DFT results

We ran DFT-PBEsol on rock-salt NbC and found that its unit cell volume (Z = 4) is 88.12 Å³ and its volume per atom is 11.01 Å³.

When Ruddlesden-Popper Ba2SnO4 is calculated with rigid-ion Morse (force field), the unit cell volume (Z = 2) is 229.0 Å³ and the volume per atom is 16.36 Å³.

When the beryllium lead tin telluride BePbSn2Te4 (P2/m, monoclinic) is calculated with DFT-r2SCAN, the unit cell volume is 240.1 Å³ and the number of atoms in the cell is 8.

We ran rev-vdW-DF2 on TaSSe (R3m, rhombohedral) and found that its unit cell volume (hexagonal axes, Z = 3) is 186.1 Å³.

We ran DFT-PBE on Y3ScGaInN6 (Cm, monoclinic) and found that its unit cell volume (Z = 2) is 320.3 Å³ and its volume per atom is 13.34 Å³.

We ran DFT-PBE on LuPdZn intermetallic (P-62m, hexagonal) and found that its unit cell volume (Z = 3) is 171.8 Å³.

We ran DFT-PBEsol on SmInSn2 intermetallic (P4/mmm, tetragonal) and found that its unit cell volume (4 atoms) is 100.4 Å³.

When the sodium copper oxide NaCu6O8 (Fm-3m, cubic) is calculated with DFT-r2SCAN, the unit cell volume is 735.6 Å³ and the number of formula units Z is 4.

When the palladium selenide Pd5Se2 (C2/c, monoclinic) is calculated with DFT-r2SCAN, the unit cell volume is 459.8 Å³ and the number of atoms in the cell is 28.

When the barium strontium ruthenium oxide Ba2SrRuO6 (R-3, rhombohedral) is calculated with DFT-PBEsol, the unit cell volume (hexagonal axes) is 457.1 Å³, the number of atoms in the cell is 30 and the volume per atom is 15.24 Å³.

When Sc2RhIn (P4/mmm) is calculated with DFT-r2SCAN, the unit cell volume (Z = 1) is 78.32 Å³.

When Pb6SeS2Te3 (P31m) is calculated with SevenNet-0 (machine-learned potential), the unit cell volume (Z = 1) is 486.1 Å³.